Computed values

Tl₂Cu₂SnS₄ (Ibam, orthorhombic) | DFT-r2SCAN | conventional cell volume: 828.4 Å³ | number of atoms in the cell: 36
Na₃Nb(O₂)₄ (I4̄2m, tetragonal) | DFT-r2SCAN | conventional cell volume (24 atoms): 292.8 Å³
K₄WZnP₄ (I222, orthorhombic) | DFT-PBE | conventional cell volume (Z = 2): 569.6 Å³ | volume per atom: 28.48 Å³
Ag₂Bi (R3̄m, rhombohedral) | DFT-PBEsol | conventional cell volume (hexagonal axes): 193.3 Å³ | number of atoms in the cell: 9
RuPtAl₂ (P4/mmm, tetragonal) | r²SCAN+SOC | conventional cell volume (Z = 1): 54.34 Å³
LaScO₃ (I4/mcm, tetragonal) | PW91 | conventional cell volume (20 atoms): 267.2 Å³
Mg₃ZrAu₄ (Im3̄m, cubic) | DFT-r2SCAN | conventional cell volume (Z = 2): 293.1 Å³
Hf₃Ru₃BiAsP (P6̄, hexagonal) | PET-OMat-S (machine-learned potential) | conventional cell volume (9 atoms): 156.2 Å³ | volume per atom: 17.36 Å³
CuInZrTe₄ (Pc, monoclinic) | r²SCAN+rVV10 | conventional cell volume: 418.9 Å³ | number of atoms in the cell: 14 | volume per atom: 29.92 Å³
Ge₂V₂Te₅ (P3̄m1, trigonal) | rVV10 | conventional cell volume (9 atoms): 244.7 Å³
InGaPAs (Cm, monoclinic) | PET-OMAD-S (machine-learned potential) | conventional cell volume: 192.6 Å³ | number of formula units Z: 2
InAlCTe (R3m, rhombohedral) | PET-MAD-S 1.6 (machine-learned potential) | conventional cell volume (hexagonal axes, 12 atoms): 270.6 Å³
Sb₂O₃ (Fd3̄m, cubic) | DFT-r2SCAN | conventional cell volume (Z = 16): 1442 Å³
rock-salt PbTe (Fm-3m) | revTPSS | conventional cell volume: 275.1 Å³ | number of formula units Z: 4 | volume per atom: 34.39 Å³
Mo₂CoNiPt₃ (Cm, monoclinic) | DFT-r2SCAN | conventional cell volume (14 atoms): 196.7 Å³ | volume per atom: 14.05 Å³
SnGe3 (P-4m2) | DFT-PBEsol | conventional cell volume (4 atoms): 102.6 Å³
Ba3ZrTi2O9 (Amm2) | DFT-r2SCAN | conventional cell volume (Z = 2): 404.3 Å³
HfNb₂Mo (Cmmm, orthorhombic) | DFT-PBEsol | conventional cell volume (Z = 2): 142.3 Å³
Cd₄MgSeTe₄ (P1, triclinic) | DFT-r2SCAN | conventional cell volume: 334.9 Å³ | number of formula units Z: 1 | volume per atom: 33.49 Å³
NaBeF₃ (Pm3̄m, cubic) | DFT-r2SCAN | conventional cell volume: 43.30 Å³ | number of atoms in the cell: 5 | volume per atom: 8.660 Å³
Cs3La3Si2Br4 (Cc) | PET-OMat-S+D3(BJ) (machine-learned potential) | conventional cell volume: 1912 Å³ | number of atoms in the cell: 48
TiNbC₂ (R3m, rhombohedral) | DFT-PBEsol | conventional cell volume (hexagonal axes, 12 atoms): 128.5 Å³ | volume per atom: 10.71 Å³
PbAl2Sb2O7 (R32) | DFT-r2SCAN | conventional cell volume (hexagonal axes, Z = 3): 586.8 Å³
Gd₃InO₆ (R3̄, rhombohedral) | DFT-r2SCAN | conventional cell volume (hexagonal axes): 903.6 Å³ | number of atoms in the cell: 60